Calculated properties

Pb2SSe in P4/nmm; r2SCAN; unit-cell volume: 224.9 Å³; number of formula units Z: 2
Sc8Si3C3 in C2; PET-OMat-S (machine-learned potential); unit-cell volume: 486.0 Å³; number of formula units Z: 2; volume per atom: 17.36 Å³